First-principles data

Formula	Space group	Case	Method	Remark	Result
tetragonal magnesium titanium nitride MgTiN2	I41/amd	-	HSE06 hybrid DFT	-	computed least direct gap 0.75 eV
trigonal barium aluminum titanium oxide BaAl2Ti2O8	P-3	temp. 600 K	r2SCAN meta-GGA	-	median free path (heat carriers) 3.3 nm; median speed (heat carriers) 2.5 km/s; median lifetime (heat carriers) 1.6 ps
orthorhombic Co2NiAgAl4 intermetallic	Pmm2	-	DFT (PBEsol)	without LO-TO splitting	highest zone-center phonon frequency 383 cm⁻¹
Ge-I	-	C_Ge-Sn_Ge complex	HSE06 hybrid DFT	shallow levels aren't counted	only stable charge 0 e
orthorhombic ZrCo intermetallic	Cmcm	(111) surface plane	r2SCAN+rVV10	-	surface energy 2.12 J/m²
OsGe	P213	-	SOGGA11-X	-	computed band gap 2.64 eV
β-Dy2B4O9	-	-	r2SCAN meta-GGA	4f levels left out	gap slope with pressure 22.9 meV/GPa; computed gap slope with log volume -3.72 eV; computed least direct gap slope with log volume -5.35 eV; hydrostatic bulk modulus 162 GPa
cubic Mg3La intermetallic	Pm-3m	-	DFT (PBEsol)	-	lowest optical phonon at the zone centre (negative if imaginary) 126.4 cm⁻¹